intermetallic RhPdZnAl (space group P4mm), (110) surface, 4.3 Å thin film | HSE06 (remark: doubtful) | E_vac − EF: 4.64 eV
intermetallic AgZnGa (space group P3m1), (112̄0) surface, 4.4 Å thin film | PBEsol | E_vac − EF: 4.39 eV
yttrium nickel phosphide (Y₂Ni₁₂P₇) (space group P6̄), (0001) surface, YNi₆P₃ termination above YNi₆P₄ | r2SCAN | E_vac − EF: 4.43 eV
TaNbWMo, (110) film, about 9 Å thick | HSE06 | E_vac − EF: 4.75 eV
intermetallic Sc₂ZrCu (space group P4/mmm), (001) surface, Sc termination above Cu | r2SCAN | E_vac − EF: 3.67 eV
NbN (niobium(III) nitride) (space group I4₁md), (001) surface, N termination above Nb | r2SCAN | E_vac − EF: 5.35 eV; vs experimental value: NbN (phase not stated): work function 3.92 eV
intermetallic YGa₂ (space group P6/mmm), (101̄1) surface | r2SCAN | E_vac − EF: 4.09 eV
Ag2CuGeSe4 (space group I-42m), (110) surface | r²SCAN+rVV10 | E_vac − EF: 5.92 eV
strontium tin germanide (SrSn₂Ge₂), slab cut parallel to the (112̄0) plane, about 10 Å thick, orientation given in the ordered crystal's axes, with indium in place of the outermost tin | PBEsol | E_vac − EF: 3.64 eV
Ti2VC3 (space group I4/mmm), (100) surface, 9.0 Å film | MGGAC | E_vac − EF: 4.09 eV
intermetallic SrPd₂In (space group Pnma), (201) surface | r2SCAN | E_vac − EF: 3.12 eV
Hf6C (space group P-31m), (2-1-11) surface | r2SCAN | E_vac − EF: 3.90 eV
CaCo₂BP (space group I4mm), (100) surface, 3.6 Å thin film | PBEsol | E_vac − EF: 3.43 eV
zirconium tantalum nitride (Zr₃Ta₃N) (space group Fd3̄m), (110) surface, Ta termination above Zr₂Ta₃N | r2SCAN | E_vac − EF: 3.60 eV
intermetallic YFeNi₄ (space group Cmmm), (010) surface, YFe termination above Ni | r2SCAN | E_vac − EF: 3.50 eV
enargite-type Cu₃SbS₄, (010) surface, Cu₂S₂ termination above S | r2SCAN | E_vac − EF: 4.94 eV
lanthanum platinum copper silicide (La₂Pt₃CuSi₄) (space group P4̄m2), (001) surface, La termination above Si | r2SCAN | E_vac − EF: 2.22 eV
barium praseodymium selenide (BaPr₂Se₃) (space group P3̄m1), (101̄1) surface | r²SCAN+rVV10 | E_vac − EF: 1.77 eV
intermetallic TaRu₇ (space group P6̄m2), (101̄1) surface, 2 Ru termination above 2 Ru and TaRu | r2SCAN | E_vac − EF: 4.51 eV
niobium phosphide (Nb₇P₄) (space group C2/m), (001) surface, Nb termination above Nb and P | r2SCAN | E_vac − EF: 3.42 eV
lanthanum manganese iridium silicide (LaMnIrSi₂) (space group I4̄m2), (101) surface, La termination above Ir | r2SCAN | E_vac − EF: 2.08 eV
intermetallic TiPtAu (space group I4mm), (110) surface, 4.7 Å thin film | PBEsol | E_vac − EF: 4.71 eV
intermetallic Sc₃Rh₂In₃ (space group P6̄2m), (101̄0) surface, 19.2 Å thin film | HSE06 | E_vac − EF: 3.46 eV
intermetallic NiPdSn₄ (space group P4/mmm), (101) surface, treated as non-magnetic | r2SCAN | E_vac − EF: 4.31 eV